LuBiO3 (C2/c), (11-1) surface, ending in O over BiO2, from the bulk band edges by HSE => surface ionization potential (IP) 7.25 eV
CsS3 (P-1) by r2SCAN + spin-orbit coupling => intrinsic σ/τ at 900 K 7.7e-05 ×10¹⁸ per Ω m s
Al4CdSb4S (No. 160), neutral Vac_Cd defect, cadmium-rich environment by r2SCAN+rVV10 => defect formation enthalpy ΔH_f 2.08 eV
TiAt2 (No. 164), 300 K by r2SCAN+rVV10 => median group speed of heat-carrying modes in the direction of best heat conduction 0.92 km s⁻¹, κ-weighted median phonon lifetime for transport along the most conductive direction 18 ps
GaSiTe (R-3m) by r2SCAN + spin-orbit coupling (remark: The undoped crystal's own electrons and holes change the coefficient by 10 μV/K or more up to 10¹⁸ per cm³ at 900 K, and the second set's often at heavier doping and lower temperature too. Those values hang on the gap, and on giving electrons and holes the same relaxation time. r2SCAN usually makes a gap too narrow. HSE06 gives these bands a gap of 1.08 eV) => Seebeck coefficient α at 600 K without doping -60 μV K⁻¹, Seebeck coefficient α at 900 K without doping -54 μV K⁻¹
CaAl2SiO6 (Cc), holes by HSE06 + spin-orbit coupling (remark: The holes are so heavy that they may hop rather than move in bands, which the calculation assumes) => S (600 K, doping 1e+18 cm⁻³) 849 μV K⁻¹, S (600 K, doping 1e+19 cm⁻³) 651 μV K⁻¹, S (600 K, doping 1e+20 cm⁻³) 452 μV K⁻¹, S (600 K, doping 1e+21 cm⁻³) 254 μV K⁻¹
BiY3O6 (No. 148), Ag_Y defect by r2SCAN, against HSE06's band edges => donor energy level below the bottom of the conduction band 3.07 eV, acceptor ionization energy ΔE_A from the valence band edge 0.97 eV, min(E_T − E_V, E_C − E_T) for the deepest defect level 1.04 eV
ZnCdK2As2 (No. 72) by r2SCAN + spin-orbit coupling => spin splitting of the valence band 0.00 meV, spin-splitting parameter α of the valence band 0.00 eV Å, spin splitting of the conduction band 0.00 meV, coefficient α of the linear-in-k spin splitting in the conduction band 0.00 eV Å
CuCa (No. 194) by r2SCAN+rVV10 => E_form -0.07 eV/atom
GaZnAsS (No. 160), 300 K by r²SCAN => κ_L,a 20 W/(m·K), b-axis lattice thermal conductivity 20 W/(m·K), κ_L,c 20 W/(m·K)
Cs3RbTe2O6 (No. 164) by r2SCAN+rVV10 => energy separation ΔE to the next valence band 0.00 eV
NaPuGe2Br8 (P-1) by r2SCAN+U => Pu 6d orbital occupancy per atom 1.8, Pu 5f orbital occupancy per atom 5.3, Pu 5f-band center vs. VBM (occupied states) -0.62 eV, Ge 4s orbital occupancy per atom 1.9, Ge 4s-band center vs. VBM (occupied states) -6.01 eV, Ge 4p orbital occupancy per atom 1.6
sulphotsumoite (Bi3Te2S) by r2SCAN+rVV10 => C11 77.5 GPa, C12 25.2 GPa, C13 22.9 GPa, C33 32.9 GPa, C44 22.1 GPa, C14 12.7 GPa
BaSr3Ti4O12 (I4mm) by r2SCAN shifted to the HSE06 gap => index of refraction at 589 nm for light polarized perpendicular to the c-axis 2.32, real part of the refractive index for E ∥ c at 589 nm 2.28
MoSc2Sr3O9 (No. 12) by r²SCAN => bandgap pressure coefficient α_P -1.0 meV/GPa, calculated dE_g/d ln V 0.15 eV, calculated hydrostatic deformation potential of the lowest direct gap (dE/d ln V) -0.04 eV, bulk modulus 148 GPa
MgYB5O10 (No. 14) by r²SCAN => effective mass of electrons 1.90 mₑ